Formula & Space group & Theory & Result \\
\hline
Ag$_{3}$NaK$_{2}$Sb$_{2}$ & R$\bar{3}$m & PBEsol & volume of the unit cell (hexagonal axes, 24 atoms) 690.4 Å³ \\
BePt$_{2}$Li & R$\bar{3}$m & r2SCAN & volume of the unit cell (hexagonal axes, Z = 6) 281.3 Å³ \\